First-principles data

| crystal | symmetry | theory | states at the Fermi level [per eV per atom] |
|---|---|---|---|
| orthorhombic BiMn2Se4 | Cmcm | r2SCAN meta-GGA | 0.29 |
| SrLa2Mn2O7 | I4/mmm | r2SCAN+U | 0.080 |
| orthorhombic CoNiRuW | Pmmm | r2SCAN meta-GGA | 0.50 |
| tetragonal AlCaPt2Sc | I-4m2 | r2SCAN meta-GGA | 0.48 |